Calculated properties

| compound | symmetry | case | theory | remark | result |
|---|---|---|---|---|---|
| MnFe2CoNi | Fmm2, #42 | -1% uniaxial strain along [010] | r²SCAN | - | density of states within about 0.2 eV of the Fermi energy 0.977 states/eV per atom; spin polarisation in the vicinity of the Fermi level 5.10 %; largest local magnetic moment (spin contribution) 2.614 μB |
| WRu2Ir | Amm2 | 99Ru Mössbauer spectrum | r²SCAN | - | site-averaged isomer shift δ_IS (rel. to Ru metal) -0.02 mm/s |
| CaRhZnSi2 | I-4m2, #119 | - | r²SCAN | - | stiffness matrix element C11 172 GPa; stiffness matrix element C12 64.6 GPa; stiffness matrix element C13 84.2 GPa; stiffness matrix element C33 188 GPa; stiffness matrix element C44 66.4 GPa; stiffness matrix element C66 41.2 GPa |
| CoNi2Ir3 | C2/m, #12 | - | r²SCAN | - | ρλ figure of merit along the worst transport axis 7.56 ×10⁻¹⁶ Ω m²; degree of transport spin polarisation 21 % |
| alpha-FeP4 | P21/c, #14 | N incorporated on the P sublattice, site 4e at 0.35 0.11 0.15, in the growth that favours it most | r²SCAN with HSE06 band edges | - | E_f(q = +1, E_F = E_VBM) 1.17 eV; E_f(q = 0, E_F = E_VBM) 1.75 eV; E_f(q = -1, E_F = E_VBM) 3.46 eV; E_f(q = -2, E_F = E_VBM) 6.13 eV |
| VRh4Pt3 | I4/mmm, #139 | - | r²SCAN | - | real part ε_1 of the complex permittivity for 633 nm light -27; imaginary dielectric function ε_2(633 nm) 38 |
| FrEuMo2O8 | P-3m1, #164 | - | r²SCAN+U | - | average electron effective mass 10.00 m_0 |
| LaBiO4 | C2/c | - | r²SCAN | without LO-TO splitting | highest optical phonon frequency at Γ 625 cm^-1 |
| In2NpCl6 | P42/mnm, #136 | - | r²SCAN+U | - | magnitude of the Np spin magnetic moment with spin-orbit coupling 2.75 μB |
| InVO4-I | - | Ge incorporated on the O sublattice (site 4 of 5), 1 in 16 | LDA | doubtful: differences from other cells or methods may come from unequal k-meshes, smearings or other settings | largest local magnetic moment (spin contribution) 1.025 μB |
| amorphous Si oxynitride with 66% N | - | - | r²SCAN+rVV10 | a learned potential made the glass | harmonic specific heat at 100 K 0.175 J/(g K); harmonic specific heat at 150 K 0.326 J/(g K); harmonic specific heat at 200 K 0.465 J/(g K); harmonic specific heat at 250 K 0.589 J/(g K); harmonic specific heat at 300 K 0.693 J/(g K); harmonic specific heat at 400 K 0.852 J/(g K) |
| SrPtGe | P213, #198 | - | r²SCAN + spin-orbit coupling | The undoped crystal's own electrons and holes change the coefficient by 10 μV/K or more up to 10²¹ per cm³ at 300 K, up to 10²¹ at 600 K and up to 10²¹ at 900 K, and the second set's often at heavier doping and lower temperature too. Those values hang on the overlap, and on giving electrons and holes the same relaxation time. HSE06 gives these bands no gap | σ/τ (undoped, 300 K) 140 ×10¹⁸ per Ω m s; σ/τ (undoped, 600 K) 140 ×10¹⁸ per Ω m s; σ/τ (undoped, 900 K) 140 ×10¹⁸ per Ω m s |
| K2S2O5 | P21/m | neutral O vacancy (site 1 of 3), 36-atom cell, from the pure elements | SevenNet-0 (machine-learned potential) | - | formation energy E_f 2.56 eV |
| NaYMnWO6 | P21, #4 | - | r²SCAN+U | - | maximum local magnetic moment 4.16 μB; magnetization 0.00 T; energy of the lowest non-ferromagnetic order relative to the ferromagnetic state -4.1 meV per magnetic atom |
| Co3InSn5 | P6/mmm | - | r²SCAN | - | n(Co 3d) per atom summed over filled states 7.9; Co 3d-band center vs. E_F (occupied states) -2.06 eV; n(In 5s) per atom summed over filled states 1.6; In 5s-band center vs. E_F (occupied states) -4.35 eV; n(In 5p) per atom summed over filled states 1.4; In 5p-band center vs. E_F (occupied states) -4.10 eV |
| CaC2-type KO2 | - | - | r²SCAN+rVV10 | - | E_coh 3.20 eV/atom |
| Ca3AgHf3F20 | P63/m, #176 | - | r²SCAN | - | principal component of the electric field gradient at the silver site 25.4 ×10²¹ V/m²; Ag-site field-gradient asymmetry parameter 0.00; principal component of the electric field gradient at the calcium site 2.58 ×10²¹ V/m²; Ca-site field-gradient asymmetry parameter 0.90; magnitude of the Ca quadrupole coupling constant 2.54 MHz; highest NQR transition frequency for Ca 0.497 MHz |
| Li4MgPt2Al | P-4m2, #115 | - | r²SCAN | - | CIE L* 90; a* (CIELAB colour) -3; yellowness (b*) 13; chroma in the CIE L*a*b* colour space 13 |
| AgNi2F6 | P-1, #2 | - | r²SCAN+U | - | pressure coefficient of the band gap dE_g/dP -13.5 meV/GPa; computed derivative of the band gap with respect to ln V 0.69 eV; computed logarithmic volume derivative of the minimum direct bandgap 1.03 eV; d ln M/d ln V -0.01; bulk modulus 50.7 GPa |
| NaCl-type TbN | - | - | r²SCAN | - | stiffness matrix element C11 351 GPa; stiffness matrix element C12 81.3 GPa; stiffness matrix element C44 126 GPa |
| La5NiPb3 | P63/mcm | - | r²SCAN | - | magnetic moment 0.08 Bohr magnetons per atom |
| Tl2CdGeTe4 | I-42m, #121 | - | HSE06 + spin-orbit coupling | - | Seebeck coefficient along a at zero doping and T = 300 K 61 uV/K; Seebeck coefficient along a at zero doping and T = 600 K -7 uV/K; Seebeck coefficient along a at zero doping and T = 900 K -35 uV/K; Seebeck coefficient along c at zero doping and T = 300 K -882 uV/K; Seebeck coefficient along c at zero doping and T = 600 K -479 uV/K; Seebeck coefficient along c at zero doping and T = 900 K -322 uV/K |
| Y2SiCl2 | P-3m1, #164 | at 600 K | r²SCAN+rVV10 | - | wavenumber below which vibrational modes carry 50% of the heat current 72 cm^-1; wavenumber below which vibrational modes carry 90% of the heat current 137 cm^-1 |
| Sc5Ga | Cmmm, #65 | - | r²SCAN | - | ΔH_f -0.19 eV/atom |
| Rb2SnCl4Br2 | I4/mmm, #139 | - | GAM | - | average electron effective mass 0.46 m_0 |
| In2S3 | Fddd | - | r²SCAN | - | α_e 1.72; conduction-band polaron binding energy 55 meV; electron polaron effective mass 0.95 m_0; mean longitudinal optical phonon energy 31 meV |
| PbSnSe2 | Amm2, #38 | - | vdW-DF3-opt2 | - | energy of exfoliation 31.5 meV Å⁻² |
| LiBiOS | Pca21, #29 | - | r²SCAN shifted to the HSE06 gap + spin-orbit coupling | - | computed energy difference ΔE (absorption onset minus band gap) 0.04 eV; direct absorption edge (α = 10 μm⁻¹) 0.94 eV; η_max of an ideal 0.5 μm thick solar cell (direct transitions only) 24.9 % |
| (10-10)-oriented MnFeGe surface | P-3m1, #164 | a half layer of Mn termination above FeGe | r²SCAN | - | azimuthally averaged tensile surface stress 1.2 N/m |
| Ba4Ir6O19 | I23, #197 | - | r²SCAN | - | mean Bader atomic volume of barium 24.6 Å^3; mean Bader atomic volume of iridium 11.2 Å^3; mean Bader atomic volume of oxygen 13.1 Å^3 |
| RbLiTb2S4 | Cmcm | - | r²SCAN | - | electron density-of-states effective mass 0.72 m_0; N_c at 300 K 1.5e+19 cm⁻³; energy separation between the two lowest conduction bands 0.01 eV; hole mass 1.4 m_0; hole density-of-states effective mass 3.8 m_0; hole effective density of states (Nv) at 300 K 1.9e+20 cm⁻³ |
| ZrRh2Ir | P4/mmm, #123 | - | r²SCAN | - | small-sphere absorption in water over the 400–700 nm range 11 μm²/μm³; small-sphere absorption in water over the 700–1350 nm range 3.5 μm²/μm³ |